DFT results

Q: What does GW (G₀W₀@r2SCAN) give for CaGe4O9 in C2, monoclinic (-0.5% biaxial strain in the (010) plane)?
A: The calculated smallest valence-to-conduction band gap at the same k-point is 5.825 eV.

Q: What does HSE06+D3 give for oxammite (C2H10N2O5) (+0.8% biaxial strain in the (100) plane)?
A: The calculated smallest valence-to-conduction band gap at the same k-point is 5.136 eV, the total energy per atom referenced to zero strain is 0.050 meV atom⁻¹ and the mean in-plane stress σ_∥ (positive = tensile) is 0.509 GPa.